Compound  Space group  Functional  Result
NiAl with 4/10 substitution of Ni atoms by Cu  -  r2SCAN  volume change on forming from the elements -9.25 %; heat of formation -0.515 eV/atom; energy above competing phases 0.015 eV/atom
SrScRhS4  P2_1/m  PET-MAD, harmonic, on a structure that the potential relaxed and DFT didn't  ratio of the lowest phonon gap's upper edge to its lower (1 if there is no gap) by a learned potential 1; zero-point energy by a learned potential 39.9 meV per atom; vibrational entropy at 298 K by a learned potential 196.0 J/(mol K)
Ni2Ga2Ge  C2/m  PBEsol+DMFT  electronic heat capacity coefficient γ 2.965 mJ/(mol K²)
RhPtIn  P6_3/mmc  r2SCAN  energy above hull 105 meV/atom; cohesive energy 4.84 eV/atom; states at Fermi level 0.65 per eV per atom; unenhanced Sommerfeld coefficient 4.59 mJ/(mol K²); density 14.06 g/cm³; formation energy with spin-orbit coupling -0.319 eV/atom